[DFT-r2SCAN] tetragonal Ti-Nb-Sn compound Ti₄Nb₃Sn [P4/mmm, #123], 119Sn Mössbauer spectroscopy: isomer shift at Sn nuclei (CaSnO₃ or SnO₂ standard) = 1.45 mm/s, electric quadrupole splitting at the tin nucleus = -0.07 mm/s, principal EFG component Vzz at the Sn site = 0.88 ×10²¹ V/m², (Vxx − Vyy)/Vzz at the Sn site = 0.00
[DFT-r2SCAN] hexagonal Ca-In-Sn compound CaInSn [P6₃/mmc, #194], 119Sn Mössbauer spectroscopy: isomer shift at Sn nuclei (CaSnO₃ or SnO₂ standard) = 2.00 mm/s, electric quadrupole splitting at the tin nucleus = 0.47 mm/s, principal EFG component Vzz at the Sn site = -5.68 ×10²¹ V/m², (Vxx − Vyy)/Vzz at the Sn site = 0.00
[DFT-r2SCAN] cubic Rh-Zn-Sn compound Rh₂ZnSn [Fm3̄m, #225], 119Sn Mössbauer spectroscopy: isomer shift at Sn nuclei (CaSnO₃ or SnO₂ standard) = 1.22 mm/s, electric quadrupole splitting at the tin nucleus = 0.00 mm/s
[DFT-r2SCAN] tetragonal La-Mg-Pt-Sn compound LaMg₂PtSn [I4mm, #107], 119Sn Mössbauer spectroscopy: isomer shift at Sn nuclei (CaSnO₃ or SnO₂ standard) = 1.83 mm/s, electric quadrupole splitting at the tin nucleus = -0.68 mm/s, principal EFG component Vzz at the Sn site = 8.23 ×10²¹ V/m², (Vxx − Vyy)/Vzz at the Sn site = 0.00